r2SCAN+SOC predicts that CB electrons in SrBa$_{2}$S$_{3}$ (space group P$\bar{3}$m1) has an absolute Seebeck coefficient S(T = 900 K) at doping level N = 1e+18 cm⁻³ of -645 μV K⁻¹, an absolute Seebeck coefficient S(T = 900 K) at doping level N = 1e+19 cm⁻³ of -447 μV K⁻¹, an absolute Seebeck coefficient S(T = 900 K) at doping level N = 1e+20 cm⁻³ of -253 μV K⁻¹ and an absolute Seebeck coefficient S(T = 900 K) at doping level N = 1e+21 cm⁻³ of -87 μV K⁻¹. r2SCAN gives Rb$_{2}$SiP$_{4}$O$_{13}$ (space group P$\bar{1}$) an electron effective mass at 16° from the normal to the ac plane of 0.50 m_0, an electron effective mass in a direction tilted 19 degrees from the c axis of 0.53 m_0 and an effective electron mass at 4° to the a direction of 0.55 m_0. LDA gives Zn$_{2}$PdY$_{3}$ (space group P4/mmm) (remark: doubtful: it includes the strain energy of another functional's geometry) a formation energy from the elements of -0.52 eV per atom. r2SCAN+rVV10 predicts that Ca2BiO2(AsO4) (space group Cmc21) has a compression modulus of 79 GPa. r2SCAN gives Ta5Nb2Co6 (space group R-3m) a shortest Co–Co distance of 2.41 Å, a minimum Ta–Co interatomic distance of 2.50 Å, a shortest Nb–Nb distance of 2.54 Å and a minimum Ta–Nb interatomic distance of 2.71 Å. r2SCAN+U gives Na2MnP5O15 (space group P21/m) a second-order elastic constant C$_{44}$ of 17.4 GPa, a second-order elastic constant C$_{55}$ of 23.8 GPa, a second-order elastic constant C$_{66}$ of 33.0 GPa, a second-order elastic constant C$_{15}$ of -14.5 GPa, a second-order elastic constant C$_{25}$ of -5.4 GPa and a second-order elastic constant C$_{35}$ of -3.6 GPa. HSE06 predicts that BaTi(PO4)2 (space group P-3m1) has a calculated direct gap E$_{g}$^dir of 4.10 eV and a calculated E$_{g}$^SOC of 4.05 eV. When BaTi(PO4)2 (phase not stated) is measured, the band gap is 3.8 eV (298 K). HSE06 predicts that AgPt$_{2}$Hf (space group P4/mmm) has a density of states within about 0.2 eV of the Fermi energy of 0.214 states/eV per atom and an average electron speed at the Fermi level of 8.919 10⁵ m/s. r2SCAN gives crystalline MoTi on top of a-ZrO$_{2}$, with 7 interfacial O atoms per nm² (remark: a learned potential made the glass; this method failed its lab check) a Φ$_{m}$,eff of 3.703 eV. r2SCAN+SOC gives C$_{3}$H$_{7}$N$_{3}$O$_{4}$S (space group P2$_{1}$/c) a SOC-induced valence-band spin splitting of 0.00 meV, an α (VB spin splitting) of 0.00 eV Å, a conduction-band spin splitting of 0.00 meV and a conduction-band spin-splitting coefficient α of 0.00 eV Å. r2SCAN+rVV10 predicts that C15H12AuNO2 (space group P-1) has a minimum H–C interatomic distance of 1.08 Å, a minimum N–C interatomic distance of 1.16 Å, a minimum C–O interatomic distance of 1.22 Å, a shortest C–C distance of 1.38 Å and a minimum Au–C interatomic distance of 1.97 Å. r2SCAN predicts that Ti4Mn5Al (space group P4/m) has a calculated density of 5.63 g/cm³, an E$_{coh}$ of 4.02 eV per atom and a N(E$_{F}$) of 0.88 per eV per atom. r2SCAN shifted to the HSE06 gap gives CuF$_{2}$ (space group Pbcn) a photon energy at which the direct absorption coefficient reaches 1 μm⁻¹ of 4.92 eV, a calculated onset–gap separation (E$_{onset}$ − E$_{gap}$) of 0.07 eV, a photon energy at which the direct absorption coefficient reaches 10 μm⁻¹ of 4.98 eV, a linear absorption coefficient (direct transitions, 589 nm) of 0.00 per μm and a η$_{max}$ of an ideal 0.5 μm thick solar cell (direct transitions only) of 0.0 %. r2SCAN gives Zn$_{4}$Ag$_{5}$Ca$_{2}$ (space group Immm) a Fermi-level DOS projected onto Ca 3d orbitals (per eV per Ca atom) of 0.39, a Fermi-level DOS projected onto Ag 4d orbitals (per eV per Ag atom) of 0.037 and a Fermi-level DOS projected onto Zn 3d orbitals (per eV per Zn atom) of 0.005. r2SCAN gives Sc6Ge2AsTe3 (space group C2/m) an As 4s PDOS per atom integrated over occupied states of 1.6, an arsenic 4s band centre (filled states only, Fermi level at zero) of -11.37 eV, an As 4p PDOS per atom integrated over occupied states of 4.1, an arsenic 4p band centre (filled states only, Fermi level at zero) of -3.26 eV, a Te 5s PDOS per atom integrated over occupied states of 1.7 and a tellurium 5s band centre (filled states only, Fermi level at zero) of -12.22 eV. r2SCAN gives Zn$_{2}$MnHf (space group Fm$\bar{3}$m) a net magnetic moment μ of 0.82 μB/atom. r2SCAN+rVV10 predicts that a boron interstitial in BeHg$_{3}$Se$_{4}$ (space group I$\bar{4}$2m) (remark: may include the filling of a band) has a B–host binding energy for a single guest atom of -2.67 eV. HSE06 gives substitutional selenium on the phosphorus site neighboring substitutional sulfur on the phosphorus site in InP (remark: shallow levels aren't counted) a stable charge state for all Fermi levels in the gap of 2 e. r2SCAN+rVV10 gives the pyrochlore Bi$_{2}$Ir$_{2}$O$_{7}$(110)/SiC(110) (F$\bar{4}$3m) interface (remark: this method failed a lab check: work of separation) an interfacial work of separation of 2.65 J/m^2. r2SCAN predicts that Zn$_{3}$CdTeS$_{3}$ (space group Amm2) has a CBM effective mass of 0.16 m_0. r2SCAN+U shifted to the HSE06 gap predicts that Rb2Li2CoO4 (space group P-1) has a zero-frequency electronic refractive index of 1.82, a high-frequency dielectric constant ε$_{∞}$ of 3.32, an index of refraction at 589 nm of 1.90, a long-wavelength Δn of 0.099, a Δn(589 nm) of 0.121 and a V$_{d}$ of 13. r2SCAN gives Y3Zn (space group Immm) (remark: metallic, and in good metals electrons carry most of the heat) a B/G of 1.45, a compressional wave velocity of 4.32 km s⁻¹, a S-wave velocity V$_{S}$ of 2.59 km s⁻¹, a Debye velocity of 2.86 km s⁻¹, a Debye temperature θ$_{D}$ of 282 K and a κ$_{L}$,min of 0.58 W/m·K. HSE06+D3 gives SiS$_{2}$ (space group P2$_{1}$/c) a calculated direct gap E$_{g}$^dir of 4.25 eV, a calculated density of 2.28 g/cm³ and an energy relative to competing phases of -467 meV per atom. Measurements on SiS2 (orthorhombic, Ibam) find a density of 2.02 g/cm³. r2SCAN+rVV10 gives SrLiTeI (space group R$\bar{3}$m) a calculated VBM–CBM gap of 3.16 eV.